Simulation summary

DFT-LDA predicts that La2Lu3ZrGa4 [C222] (remark: doubtful: it includes the strain energy of another functional's geometry) has an energy of mixing from LaLu2Ga2 and LaZr2Ga2 in the I4/mmm structure of 16.21 meV/atom.

HSE06+SOC predicts that holes in Ba2NF [R-3m] has a highest power factor over relaxation time (300 K) of 23 ×10¹⁰ W/(m K² s), a highest power factor over relaxation time (600 K) of 28 ×10¹⁰ W/(m K² s) and a highest power factor over relaxation time (900 K) of 30 ×10¹⁰ W/(m K² s).

r2SCAN+SOC gives AgBO2 [I-42d] a valence spin splitting of 94 meV and a conduction spin splitting of 0.00 meV.

r²SCAN gives Lu6Ge4O17 [P2/c] an elastic constant (C46) of 8.7 GPa.

r2SCAN+rVV10 predicts that CuC3N3H4Cl [P-1] has an energy above hull of 238 meV/atom, a cohesive energy of 4.48 eV/atom and a density of 2.33 g/cm³.

r2SCAN+U gives TiFe3Bi3SrO12 [R3] (remark: without LO-TO splitting) a top optical phonon of 752 cm-1.

r2SCAN+U predicts that NaDyNiWO6 [P21] has a mean on site force constant (Na) of 58 N/m, a mean on site force constant (Dy) of 230 N/m, a mean on site force constant (Ni) of 185 N/m, a mean on site force constant (W) of 704 N/m and a mean on site force constant (O) of 228 N/m.

r²SCAN gives B33 HfPt [Cmcm] a plasma energy of 4.1 eV, a root mean square Fermi speed of 0.55 ×10⁶ m/s, a coupling weighted logarithmic mean phonon energy of 9.3 meV, a coupling weighted root mean square phonon energy of 12 meV, a lambda times mean square phonon energy of 43 meV² and a phonon energy below which half of lambda lies of 12 meV.